Computed values

* BaLaGaS<sub>4</sub> (P2<sub>1</sub>/m), n-type carriers: HSE06+SOC Seebeck coefficient at 600 K (doping 1e+18 per cm³) -520 μV/K, Seebeck coefficient at 600 K (doping 1e+19 per cm³) -324 μV/K, Seebeck coefficient at 600 K (doping 1e+20 per cm³) -145 μV/K
* MgRuBi (I4/mmm): r²SCAN elastic constant (C11) 164 GPa, elastic constant (C12) 33.7 GPa, elastic constant (C13) 44.4 GPa, elastic constant (C33) 125 GPa, elastic constant (C44) 26.0 GPa, elastic constant (C66) 63.4 GPa
* MoSeS (P-6m2), n-type carriers: r2SCAN+SOC (remark: The undoped crystal's own electrons and holes change the coefficient by 10 μV/K or more up to 10¹⁸ per cm³ at 600 K and up to 10¹⁹ at 900 K, and the second set's often at heavier doping and lower temperature too. Those values hang on the gap, and on giving electrons and holes the same relaxation time. r2SCAN usually makes a gap too narrow. HSE06 gives these bands a gap of 0.97 eV) Seebeck coefficient at 600 K (doping 1e+18 per cm³) -550 μV/K, Seebeck coefficient at 600 K (doping 1e+19 per cm³) -397 μV/K, Seebeck coefficient at 600 K (doping 1e+20 per cm³) -200 μV/K, Seebeck coefficient at 600 K (doping 1e+21 per cm³) -56 μV/K
* KNaIrBr<sub>6</sub> (P312): r2SCAN+rVV10 mean Bader charge (K) 0.85 e, mean Bader charge (Na) 0.87 e, mean Bader charge (Ir) 0.87 e, mean Bader charge (Br) -0.43 e